Simulation summary

Crystal & Space group & Case & expt. & Method & Remark & Result \\
\hline
AgPO$_3$ & P2$_1$/c & - & - & r2SCAN & - & elastic constant (C46) 3.4 GPa \\
beta-Si$_3$N$_4$ & P6$_3$/m & interstitial gold & - & HSE06 & - & zero phonon line (hole capture at charge 0) 3.32 eV; relaxation energy (hole capture at charge 0) 0.85 eV; mean phonon energy (hole capture at charge 0) 73 meV; lower bound on the Huang Rhys factor (hole capture at charge 0) 11.7; classical barrier to nonradiative capture (hole capture at charge 0) 1.79 eV; emission peak if radiative (hole capture at charge 0) 2.47 eV \\
Cu2Se & P43212 & - & Cu2Se (phase not stated): hole mass 0.5 m_e (300 K, approximate) & r2SCAN & - & electron density of states mass 0.28 m_e; effective density of conduction states at 300 K 3.7e+18 per cm³; distance to the next conduction band 0.19 eV; hole mass 1.3 m_e; hole density of states mass 3.3 m_e; effective density of valence states at 300 K 1.5e+20 per cm³ \\
IrInSe$_3$ & R$\bar{3}$ & - & - & r2SCAN+SOC & The undoped crystal's own electrons and holes change the coefficient by 10 μV/K or more up to 10¹⁸ per cm³ at 300 K, up to 10²⁰ at 600 K and up to 10²⁰ at 900 K, and the second set's often at heavier doping and lower temperature too. Those values, of which some even have their sign reversed, hang on the gap, and on giving electrons and holes the same relaxation time. r2SCAN usually makes a gap too narrow. HSE06 gives these bands a gap of 0.73 eV & undoped Seebeck coefficient (300 K) -336 μV/K; undoped Seebeck coefficient (600 K) -157 μV/K; undoped Seebeck coefficient (900 K) -121 μV/K \\